Computed values

| crystal | space group | functional | permittivity at 633 nm (ε1) | permittivity at 633 nm (ε2) |
|---|---|---|---|---|
| Sr3Ag4In2 | C2/m | r²SCAN | -9.4 | 15 |